Simulation summary

[DFT-r2SCAN] Ba3N3Os (space group No. 176), 189Os Mössbauer spectrum: osmium isomer shift δIS (rel. to Ir-189 source) = -2.24 mm/s
[r2SCAN+rVV10] Ag3OsBr2Cl6 (space group C2/m), 189Os Mössbauer spectrum: osmium isomer shift δIS (rel. to Ir-189 source) = 0.70 mm/s